Calculated properties

TlBa2Cu2CmO7 (Pmm2); r2SCAN+U; Cu 3d orbital occupancy per atom: 9.2; mean energy of the filled copper 3d states measured from the valence band edge: -4.40 eV; Cm 6d electron count per atom (filled states): 1.2; centre of the filled Cm 6d band with respect to the valence band maximum: -3.88 eV; Cm 5f electron count per atom (filled states): 7.1; centre of the filled Cm 5f band with respect to the valence band maximum: -1.29 eV